[r2SCAN] tetragonal AuCrNNi₂ (space group P4/mmm, #123) (remark: not the ground state): magnetic moment = 3.44 μB/formula unit
[r²SCAN+U] monoclinic CuGaNa₂O₄ (space group P2/m, #10): total spin moment per formula unit = 0.00 μB
[HSE06] Cr2OTeI2 (space group Pmm2) (remark: another spin order may be lower): net magnetic moment = 6.20 μB per formula unit
[r²SCAN+U] monoclinic CrO₈W₂Y (space group P2/c, #13): magnetic moment per formula unit = 5.00 μB
[HSE06+D3(BJ)] VSn3Se8 (space group P2/m) (remark: doubtful: it relaxed to a cell whose proportions differ from the given one's by over 8%; another spin order may be lower): net moment = 1.66 μB/formula unit
[r2SCAN] cubic LaLiSn (space group F4̄3m, #216): magnetic moment = 0.00 μB per formula unit
[r²SCAN+rVV10] tetragonal Ga₄V₂Zr (space group I4/mmm, #139): magnetic moment = 0.00 μB/formula unit
[r2SCAN] triclinic Be₁₁N₂O₂₂Si₇ (space group P1, #1): net magnetic moment = 0.00 μB/formula unit
[TPSS] hexagonal CrN₂Zr (space group P6̄m2, #187) (remark: another spin order may be lower): magnetic moment = 1.80 μB/formula unit
[r²SCAN+U+rVV10] Rb3LiCu2Br8 (space group C2/m): total magnetic moment = 0.00 μB/formula unit
[r²SCAN+D4] tetragonal CuHS (space group P4/nmm, #129): net magnetic moment = 0.00 μB per formula unit
[r2SCAN] Nb8V3N12 (space group R-3m): magnetic moment per formula unit = 3.03 μB